Computed values

[r2SCAN+rVV10] Fm-3m PbS(100) on Pm-3m CsPbF3(100): work of separation (WoS) = 0.376 J/m^2, shortest nearest-neighbor distance across the interface = 2.64 Å, interface dipole potential = 1.69 eV
[r2SCAN meta-GGA] Li2 N4 W1 Zr1 in Pc: high-frequency relative permittivity = 6.43, minimum optical phonon frequency at q = 0 = 102 cm-1, ω_max(Γ) with LO–TO splitting = 912 cm-1, average frequency of the IR-active modes = 373 cm-1